Calculated properties

According to r²SCAN + SOC, K3BrCl2 (space group P-3m1, No. 164) has a ΔSO of 0.39 eV, a valence-band spin splitting Δv of 0.00 meV, a coefficient α of the SOC-induced valence-band spin splitting of 0.00 eV Å, a conduction band spin-splitting energy of 0.00 meV and a conduction-band spin-splitting constant α of 0.00 eV Å.

At the r²SCAN + SOC level, NbKCs2Te4 (space group I-42m, No. 121) shows a ΔSO of 0.40 eV, a valence-band spin splitting Δv of 0.00 meV, a coefficient α of the SOC-induced valence-band spin splitting of 0.10 eV Å, a conduction band spin-splitting energy of 0.00 meV and a conduction-band spin-splitting constant α of 0.06 eV Å.

At the r²SCAN + SOC level, SrCaTe2 (space group P4/mmm) shows a ΔSO of 0.86 eV, a valence-band spin splitting Δv of 0.00 meV, a coefficient α of the SOC-induced valence-band spin splitting of 0.00 eV Å, a conduction band spin-splitting energy of 0.00 meV and a conduction-band spin-splitting constant α of 0.00 eV Å.

According to r²SCAN + SOC, AcK2IO6 (space group Fm-3m, No. 225) has a ΔSO of 0.018 eV, a valence-band spin splitting Δv of 0.00 meV, a coefficient α of the SOC-induced valence-band spin splitting of 0.00 eV Å, a conduction band spin-splitting energy of 0.00 meV and a conduction-band spin-splitting constant α of 0.00 eV Å.

At the r²SCAN + SOC level, CoTcTiGe (space group F-43m, No. 216) shows a ΔSO of 0.039 eV, a valence-band spin splitting Δv of 0.00 meV and a conduction band spin-splitting energy of 0.00 meV.

At the r²SCAN + SOC level, Na2H2S (space group I4/mmm, No. 139) shows a ΔSO of 0.071 eV, a valence-band spin splitting Δv of 0.00 meV, a coefficient α of the SOC-induced valence-band spin splitting of 0.00 eV Å, a conduction band spin-splitting energy of 0.00 meV and a conduction-band spin-splitting constant α of 0.00 eV Å.

At the r²SCAN + SOC level, defect chalcopyrite Al2CdTe4 shows a ΔSO of 0.81 eV, a valence-band spin splitting Δv of 0.00 meV, a conduction band spin-splitting energy of 0.00 meV and a conduction-band spin-splitting constant α of 0.23 eV Å.

According to r²SCAN + SOC, Na4SeS (space group I4_1/amd, No. 141) has a ΔSO of 0.22 eV, a valence-band spin splitting Δv of 0.00 meV, a coefficient α of the SOC-induced valence-band spin splitting of 0.00 eV Å, a conduction band spin-splitting energy of 0.00 meV and a conduction-band spin-splitting constant α of 0.00 eV Å.

At the r²SCAN + SOC level, TiInAg3S4 (space group P-43m, No. 215) shows a ΔSO of 0.075 eV, a valence-band spin splitting Δv of 0.00 meV, a conduction band spin-splitting energy of 14 meV and a conduction-band spin-splitting constant α of 0.16 eV Å.